{"formula": "CeBiFe2O6", "sg": "Pc", "xc": "r²SCAN+U shifted to the HSE06 gap", "calculated onset above band gap [eV]": 0.16, "onset of direct absorption at 10 per μm [eV]": 4.30, "direct absorption at 589 nm [per μm]": 0.00, "efficiency of an ideal solar cell 0.5 μm thick by direct absorption [%]": 6.0}
{"formula": "CsCoNp₂S₄", "sg": "Cmcm", "xc": "r²SCAN", "net moment [μB/atom]": 0.00}
{"formula": "ScAlO3 perovskite", "sg": "Pnma", "xc": "HSE", "elastic constant C33 [GPa]": 418, "elastic constant C44 [GPa]": 125, "elastic constant C66 [GPa]": 167}
{"formula": "MgCd₂ZnSe₄", "sg": "I4̄", "case": "hole-type charge carriers", "xc": "HSE06 + SOC", "highest power factor over relaxation time (300 K) [×10¹⁰ W/(m K² s)]": 7.4, "highest power factor over relaxation time (600 K) [×10¹⁰ W/(m K² s)]": 25, "highest power factor over relaxation time (900 K) [×10¹⁰ W/(m K² s)]": 47}
{"formula": "Pt2Mo-type MoNi₂", "case": "(0 1 5) slab, no spin", "xc": "r²SCAN", "work function [eV]": 4.88}
{"formula": "MnNiRhAl", "sg": "F-43m", "xc": "r²SCAN", "absorption of a small sphere in water (400 to 700 nm) [μm²/μm³]": 18, "absorption of a small sphere in water (700 to 1350 nm) [μm²/μm³]": 7.7}
{"formula": "KPtIn₆", "sg": "P4/mmm", "case": "(1 1 1) slab", "xc": "r²SCAN", "surface energy [J/m2]": 0.67}
{"formula": "ZrTiTe₄", "sg": "C2/m", "xc": "HSE", "calculated band gap [eV]": 0.00}
{"formula": "CdZnTe₂", "sg": "Cm", "xc": "r²SCAN+rVV10", "shear modulus [GPa]": 18.3, "Young's modulus [GPa]": 48.6, "Poisson ratio": 0.33, "density [g/cm³]": 5.76, "hydrostatic bulk modulus [GPa]": 47.1, "universal anisotropy index": 0.82}
{"formula": "Zr2Nb", "sg": "P4/nmm", "case": "(100) surface, 8.3 Å film", "xc": "WC", "work function [eV]": 3.38}
{"formula": "Sr₂MgCu₂", "sg": "Immm", "xc": "r²SCAN", "colour CIELAB (L*)": 86, "colour CIELAB (a*)": -2, "colour CIELAB (b*)": 8, "colour CIELAB (C*)": 8}
{"formula": "Cd₃ZnTe₄", "sg": "I4̄2m", "case": "substitutional Li impurity at the Cd site (Li_Cd), site 2a at 0 0 0", "xc": "HSE", "transition level above valence band (0/-1) [eV]": 0.06, "transition level below conduction band (0/-1) [eV]": 1.65}
{"formula": "Mo₅Cr", "sg": "Cmmm", "xc": "r²SCAN", "states at the Fermi level [per eV per atom]": 0.50}
{"formula": "ZrPd₆Pt₂", "sg": "C2/m", "xc": "r²SCAN", "states at the Fermi level [per eV per atom]": 0.92}
{"formula": "ZrSeS", "sg": "P3m1", "xc": "r²SCAN and r²SCAN+rVV10", "remark": "signs depend on the cell's orientation", "electrons' part of the Pockels coefficient (r51) [pm/V]": -0.91, "electrons' part of the Pockels coefficient (r22) [pm/V]": -2.10, "electrons' part of the Pockels coefficient (r33) [pm/V]": 2.43, "electrons' part of the Pockels coefficient (r13) [pm/V]": -0.45}
{"formula": "TiPt₂", "case": "(010) thin film, about 8 Å thick, with Ag for the outermost Pt", "xc": "WC", "work function [eV]": 3.90}
{"formula": "CdSnGeZnSe₄", "sg": "Pm", "xc": "MACE-MPA-0 (machine-learned potential)", "volume [Å³/atom]": 27.7}
{"formula": "I4/mcm Mo5Ge3(110) on Aea2 Si2CN4(100)", "xc": "r²SCAN+rVV10", "shortest distance across [Å]": 2.20, "interface dipole [eV]": -0.39}
{"formula": "Mn3Mg2STe4", "sg": "R3m", "xc": "SevenNet-l3i5 (machine-learned potential)", "remark": "not the ground state", "energy of formation [eV/atom]": -0.48}
{"formula": "high-temperature monoclinic Bi₂MoO₆", "xc": "PBE+D3", "remark": "D3 may have made this false", "electronic permittivity": 5.64}
{"formula": "Ni₂Ir", "sg": "C2/m", "xc": "r²SCAN", "sizes of spin moments (with spin-orbit coupling, Ni) [μB]": 0.78, "sizes of spin moments (with spin-orbit coupling, Ir) [μB]": 0.64, "net spin moment (with spin-orbit coupling) [μB per formula unit]": 2.10}
{"formula": "Nb₂AuC", "sg": "R3̄m", "xc": "HSE", "density of states within about 0.2 eV of the Fermi level [states/eV per atom]": 0.408, "mean Fermi velocity [10⁵ m/s]": 5.871}
{"formula": "Fe3GaSn2", "sg": "P6/mmm", "xc": "GGA-PBEsol", "remark": "not the ground state", "longitudinal speed of sound in a polycrystal [km/s]": 5.304, "transverse speed of sound in a polycrystal [km/s]": 2.930, "elastic Debye temperature [K]": 383.8}
{"formula": "Pm-3m Sc3InN(100) on F-43m CdTe(110)", "xc": "r²SCAN+rVV10", "remark": "this method failed a lab check: work of separation", "work of separation [J/m²]": 1.43}